Calculated properties

NiTiF8 in Imm2
functional: r²SCAN+rVV10
magnetization M: 0.0 μB per atom

ScHfCoRu in F-43m
functional: DFT (r2SCAN)
magnetization M: 0.0 μB per atom

Ag4PuF10 in I4/m
functional: DFT (r2SCAN)
magnetization M: 0.1 μB per atom

CrGe2F6 in P-1, sheet, 1 layer
functional: BEEF-vdW
magnetization M: 0.4 μB per atom

Co5Rh6Al5 in Pmma
functional: DFT-PBEsol
remark: the magnetic order is undecided
magnetization M: 0.6 μB per atom

Cd3GeTe4 in P-43m
functional: DFT (r2SCAN)
magnetization M: 0.0 μB per atom

CaZr2O2N2 in Pnma
functional: rev-vdW-DF2
magnetization M: 0.0 μB per atom

NaCl-type cerium monosulfide
functional: vdW-DF2
remark: in its own antiferromagnetic order
magnetization M: 0.0 μB per atom